Calculations on ZrGeTe (P4/nmm, No. 129) with r2SCAN meta-GGA yield a density of states at the Fermi energy including spin-orbit interaction of 0.22 per eV per atom. With DFT (PBEsol), we obtain for In3Ga5P2Sb6 (Pmm2, No. 25) a computed highest occupied to lowest unoccupied eigenvalue gap of 0.000 eV. Calculations on Cmcm SrSn(001) on Ia-3 La2O3(110) with r2SCAN+rVV10 yield a shortest distance across the interface of 2.37 Å and an interface dipole Δ of 1.63 eV. With r2SCAN with HSE06 band edges, we obtain for Mg on the Ga site in alpha-gallium trifluoride (in the growth that favours it most) (remark: further charges may be stable) a formation energy (charge +1, Fermi level at VBM) of 1.87 eV and a formation energy (charge -1, Fermi level at VBM) of 4.00 eV. Calculations on free carriers (electrons) in cubic boron arsenide with r2SCAN+SOC yield a largest ratio of power factor to scattering time at 300 K of 18 ×10¹⁰ W/(m K² s), a largest ratio of power factor to scattering time at 600 K of 49 ×10¹⁰ W/(m K² s) and a largest ratio of power factor to scattering time at 900 K of 98 ×10¹⁰ W/(m K² s). With r2SCAN meta-GGA, we obtain for HfRhPtGa (I-4m2, No. 119) a density of states at the Fermi energy including spin-orbit interaction of 0.11 per eV per atom. With WC, we obtain for K3WS4 (001) (I-43m, No. 217) (15.2 Å film) an E_vac − E_F of 3.07 eV. With r2SCAN+rVV10, we obtain for TlAmS2 (R-3m, No. 166) a DOS(E_F) of 0.45 per eV per atom.